Computed values

compound & space group & system & theory & remark & result \\
\hline
barium platinum oxide (Ba5Pt2O9) & P321, No. 150 & Ba monovacancy, 1a position with (x, y, z) = (0, 0, 0) & hybrid DFT (HSE06) & further charges may be stable & transition level above valence band (-1/-2) 0.77 eV; transition level below conduction band (-1/-2) 2.91 eV \\
LuCoIrGe2 & I-4m2 & -1.5% biaxial strain in the (001) plane & PET-OMat-S (machine-learned potential) & - & lowest optical phonon at the zone centre (negative if imaginary) 88.24 cm⁻¹ \\
Ir4Bi4TeSe3 & R3 & - & optB88-vdW & - & lowest optical phonon at the zone centre (negative if imaginary) 74.72 cm⁻¹ \\
Ta3VRu2 & Cmmm & - & DFT (r2SCAN) & - & interband ε2 (3 eV) 21; interband ε2 (5 eV) 15 \\
Li2PaSbO6 & R-3 & - & DFT (r2SCAN) & - & energy above hull 19 meV/atom; cohesive energy 5.53 eV/atom; density 6.52 g/cm³; formation energy with spin-orbit coupling -2.624 eV/atom \\
TaCo4Ga3 & I4/mmm & (101) surface, ending in half a plane of Ga over Co, Ga, Co and Ta & DFT (r2SCAN) & - & work function 4.7 eV \\
silver magnesium plutonium chloride (AgMgPuCl6) & P-31c, No. 163 & - & r2SCAN+U & - & theoretical least direct gap 1.99 eV; theoretical band gap with spin-orbit coupling 1.87 eV \\
calcium yttrium scandium selenide (Ca3Y3ScSe8) & R-3m, No. 166 & - & r2SCAN+rVV10 & - & field gradient Vzz (Ca) -0.40 ×10²¹ V/m²; field gradient's asymmetry (Ca) 0.47; quadrupole coupling size (Ca) 0.390 MHz; highest NQR line (Ca) 0.082 MHz; field gradient Vzz (Y) 1.14 ×10²¹ V/m²; field gradient's asymmetry (Y) 0.52 \\